Compound, Space group, Case, Functional, Remark, Result
monoclinic Li3Zn2SbO6, "C2/m, monoclinic", -, r2SCAN meta-GGA, -, theoretical direct band gap 3.53 eV
Cs2Th2S5, Cmce, -, r2SCAN+rVV10, -, electron m* (∥ c) 0.53 m₀; electron effective mass along b 0.56 m₀; electron effective mass along [100] 4.5 m₀
tetragonal Ga4CO4, "I-4, tetragonal", -, r2SCAN+D3(BJ), -, mean electronic dielectric constant ε_∞ 4.088; static refractive index n(0) averaged over directions 2.022; refractive index difference n_e − n_o 0.043
tetragonal Zn3BeSe4, "I-42m, tetragonal", -, HSE06 hybrid DFT, -, theoretical direct band gap 2.91 eV; ρ 5.04 g/cm³; formation energy with respect to competing phases 13 meV atom⁻¹
trigonal NaFeAlH6, "P312, trigonal", -, r2SCAN meta-GGA, -, heat of formation -0.20 eV atom⁻¹
rhombohedral YScSb2, "R-3m, rhombohedral", "Ge on the Sb site (GeSb), substitution level 1/14", HSE06 hybrid DFT, doubtful: it includes the strain energy of another functional's geometry, substitution energy 1.16 eV
rhombohedral Hf6InN(10-11) surface, "R-3, rhombohedral", a half-occupied layer of In termination above Hf, r2SCAN meta-GGA, -, surface energy per unit area 1.95 J/m^2
Aurivillius-phase BaBi2Nb2O9, -, -, r2SCAN meta-GGA, -, E_above_hull 21 meV atom⁻¹; cohesive energy 5.67 eV atom⁻¹; ρ 7.67 g/cm³; SOC-corrected formation energy -2.383 eV atom⁻¹